Simulation summary

We ran r2SCAN on antifluorite potassium telluride and found that its volume of the conventional unit cell (Z = 4) is 547.8 Å³ and its volume per atom is 45.65 Å³.
When nickel cobalt sulfide (NiCo₂S₄) (space group Fd3̄m) is calculated with r2SCAN, the volume of the conventional unit cell is 804.2 Å³ and the number of atoms in the cell is 56.
When Ca₂Ag₃Ga (space group R3̄m) is calculated with HSE06, the volume of the conventional unit cell (hexagonal axes, 18 atoms) is 399.0 Å³ and the volume per atom is 22.17 Å³.
When Au2SiS3 (space group P-1) is calculated with r²SCAN+rVV10, the volume of the conventional unit cell (Z = 2) is 278.4 Å³ and the volume per atom is 23.20 Å³.
When Rh3GaSb (space group P4/nmm) is calculated with r2SCAN, the volume of the conventional unit cell is 325.2 Å³ and the number of formula units Z is 4.
When TiGeTe₄ (space group Cmc2₁) is calculated with r²SCAN+D3(BJ), the volume of the conventional unit cell is 674.9 Å³, the number of atoms in the cell is 24 and the volume per atom is 28.12 Å³.
When Ba2Mn2Sb2O (space group P63/mmc) is calculated with PBEsol (remark: not the ground state), the volume of the conventional unit cell is 366.6 Å³ and the number of atoms in the cell is 14.
When Li₄Al₄Ti₂Nb₄WO₂₅ (space group P1) is calculated with r2SCAN, the volume of the conventional unit cell (Z = 1) is 456.0 Å³.
We ran PBEsol on In₂GaAlO₆ (space group R3) and found that its volume of the conventional unit cell (hexagonal axes) is 326.1 Å³ and its number of formula units Z is 3.
When TbCuGe (space group P6₃mc) is calculated with r2SCAN, the volume of the conventional unit cell (Z = 2) is 114.5 Å³.
We ran r2SCAN on Be₂GeS₄ (space group I4̄2m) and found that its volume of the conventional unit cell is 246.4 Å³ and its number of atoms in the cell is 14.
When Cs₂Pa₃UO₁₂ (space group R3̄m) is calculated with r2SCAN, the volume of the conventional unit cell (hexagonal axes, Z = 3) is 1094 Å³.